Calculated properties

HSE06+BSE run on GaYB2O6 (R-3) finished: EB of the lowest-lying direct exciton = 1.178 eV, energy of the first bright exciton = 6.284 eV, refractive index at λ = 589 nm from the Bethe–Salpeter equation = 1.843
r2SCAN run on AlZn4Ba5 (P4/mmm) finished: electric field gradient (EFG) Vzz at aluminum nuclei = -1.02 ×10²¹ V/m², asymmetry parameter of the electric field gradient at Al = 0.00, unsigned quadrupole coupling constant (QCC) of Al = 3.63 MHz, max. NQR freq. (Al) = 1.09 MHz
HSE06 run on Sn2PaK3Te6 (C2/m) finished: calculated band gap = 1.57 eV
r2SCAN run on Fe6B2P (Immm) finished: ρλ along the worst axis = 16.3 ×10⁻¹⁶ Ω m², current spin polarization = 72 %
r2SCAN run on β-YF3 finished: crystal density = 5.06 g cm⁻³, E_compound − E_competing phases = -1051 meV/atom, E_coh = 6.18 eV atom⁻¹ [experiment: density = 5.069 g/cm³, cohesive energy = 6.14 eV per atom (heats of formation)]
r²SCAN+U run on Li2CeCmMo4O16 (P-4) finished: conduction-band effective mass = 2.10 m_e
r2SCAN run on Ba3YZn4 (P4/mmm) finished: interband ε2 at 3 eV = 4.6, interband ε2 at 5 eV = 3.4
r²SCAN with hybrid band edges run on Sr0.7Ga0.3O1.15–GaN interface (remark: a learned potential made the glass) finished: valence-band offset ΔEv (hole barrier) = 0.296 eV
r2SCAN run on YNiIn (P-62m) (remark: metallic, and in good metals electrons carry most of the heat) finished: carrier thermal conductivity at 300 K according to the Wiedemann–Franz law = 16 W/mK, Pugh ratio (K/G) = 2.86, longitudinal sound velocity = 4.34 km/s, vt = 2.12 km/s, mean sound velocity vm = 2.38 km/s, Debye temp. = 261 K, lower limit of lattice thermal conductivity = 0.65 W/mK
LDA run on IrCoTi2As2 (P-4m2) finished: calculated band gap = 1.02 eV
r²SCAN+U+rVV10 run on CrF4 (C2/c) finished: calculated band gap = 1.32 eV
r2SCAN run on AuPd9Zr2 (P4/mmm) finished: ΔEf = -0.63 eV atom⁻¹
r2SCAN run on GaAgBa2 (P21/m) finished: B0 = 25 GPa
mBEEF run on Al2GaIn3Sb6 (Pmm2) finished: conduction-band effective mass = 0.03 m_e
r2SCAN run on InZrY (P63/mmc), on the lattice of ScZrIn finished: ρ0λ along c = 6.804 10⁻¹⁶ Ω m²
TASK run on SrZnSn (P63/mmc) finished: mean density of states in a window of roughly ±0.2 eV centred on EF = 0.136 states/eV per atom